Simulation summary

Calculations on Ca2HfZrP4 (space group P2/m) (on the lattice of Sr2HfZrP4) with MACE-MPA-0 (machine-learned potential) (remark: without LO-TO splitting) yield a highest phonon wavenumber at q = 0 (without LO–TO splitting) of 292 cm^-1.

Calculations on GaIn3P3Sb (space group Cm) with PET-OMat-S (machine-learned potential) (remark: without LO-TO splitting) yield a highest phonon wavenumber at q = 0 (without LO–TO splitting) of 293 cm^-1.

Calculations on Cd1 Mg1 S3 Sn1 (space group P3m1, trigonal) with PBEsol (remark: without LO-TO splitting) yield a highest phonon wavenumber at q = 0 (without LO–TO splitting) of 289 cm^-1.

Calculations on Rh1 V1 (space group Cmmm, orthorhombic) with HSE06 (remark: without LO-TO splitting) yield a highest phonon wavenumber at q = 0 (without LO–TO splitting) of 367 cm^-1.

With HSE06, we obtain for Al1 Cu1 S4 Sn1 (space group I-4, tetragonal) (remark: without LO-TO splitting) a highest phonon wavenumber at q = 0 (without LO–TO splitting) of 446 cm^-1.

Calculations on Se1 Sn3 Te2 (space group P-3m1, trigonal) (constrained to the Ge₃SeTe₂ lattice) with CHGNet 0.3.0 (machine-learned potential) (remark: without LO-TO splitting) yield a highest phonon wavenumber at q = 0 (without LO–TO splitting) of 131 cm^-1.

Calculations on C2 O4 Tl2 (space group P2₁/c, monoclinic) with r2SCAN (remark: without LO-TO splitting) yield a highest phonon wavenumber at q = 0 (without LO–TO splitting) of 1589 cm^-1.

Calculations on Ag1 Cl3 Rb2 (space group Pnma, orthorhombic) with r2SCAN+rVV10 (remark: without LO-TO splitting) yield a highest phonon wavenumber at q = 0 (without LO–TO splitting) of 214 cm^-1.